Q: What does r²SCAN+rVV10 give for RaCeCuS3 (No. 63)?
A: The cell volume is 604.1 Å³ and the number of formula units Z is 4.